Simulation summary

| compound | symmetry | case | theory | result |
|---|---|---|---|---|
| Fd-3m MgAl2O4 (110)/P31c Ge3N4 (10-10) interface | - | - | r2SCAN+rVV10 | work of separation 2.01 J/m²; shortest distance across the interface 1.74 angstrom; interface dipole Δ -0.464 eV |
| ordered Ta0.75Nb0.25 | Fm-3m | - | r2SCAN+rVV10 | net magnetization 0.00 μ_B/atom |
| Sc5Se7 | C2/m | - | r²SCAN | worst-axis resistivity scaling figure of merit ρ0 × λ 229 ×10⁻¹⁶ Ω m² |
| ZrSnO4 | Cmmm | 1/1 superlattice | MS2 | volume per atom 12.5 Å^3/atom |
| Sc3GaSb4Se4Te8 | Pm | - | PET-OMAD-S+D3(BJ) (machine-learned potential) | lowest optical-branch frequency at the BZ center (negative for an imaginary mode) 30.10 cm^-1 |
| SrMgS2O8 | R-3 | - | GGA-PBEsol | lowest optical-branch frequency at the BZ center (negative for an imaginary mode) 93.38 cm^-1; average electronic part of the relative permittivity 2.796; mean long-wavelength refractive index 1.672; ne − no -0.028 |
| InF | P63/m | - | r2SCAN+rVV10 shifted to the HSE06 gap | calculated E_onset − Eg 0.61 eV; direct absorption onset at α = 10 μm⁻¹ 2.02 eV; ideal solar cell efficiency η (thickness L = 0.5 μm, direct absorption) 14.5 % |
| pyrite-type MnS2 | - | at a temperature of 300 K | r²SCAN | phonon frequency below which 50% of the heat is carried for a grain size of 100 nm 80 cm^-1; phonon frequency below which 90% of the heat is carried for a grain size of 100 nm 174 cm^-1 |